Computed values

With HSE06+SOC, we obtain for holes in monoclinic KCu3Se2 in C2/m, No. 12 a S (900 K, doping 1e+18 cm⁻³) of 635 μV K⁻¹, a S (900 K, doping 1e+19 cm⁻³) of 483 μV K⁻¹, a S (900 K, doping 1e+20 cm⁻³) of 287 μV K⁻¹ and a S (900 K, doping 1e+21 cm⁻³) of 117 μV K⁻¹.
Calculations on electrons in monoclinic TaS4 in C2/c, No. 15 with r²SCAN+SOC (remark: The undoped crystal's own electrons and holes change the coefficient by 10 μV/K or more up to 10¹⁸ per cm³ at 600 K and up to 10¹⁹ at 900 K, and the second set's often at heavier doping and lower temperature too. Those values hang on the gap, and on giving electrons and holes the same relaxation time. r2SCAN usually makes a gap too narrow. HSE06 gives these bands a gap of 1.29 eV) yield a S (900 K, doping 1e+18 cm⁻³) of -46 μV K⁻¹, a S (900 K, doping 1e+19 cm⁻³) of -322 μV K⁻¹, a S (900 K, doping 1e+20 cm⁻³) of -292 μV K⁻¹ and a S (900 K, doping 1e+21 cm⁻³) of -120 μV K⁻¹.